PBEsol gives Au₅Pd (space group P2/m) a volume of the conventional unit cell of 99.07 Å³ and a number of formula units Z of 1.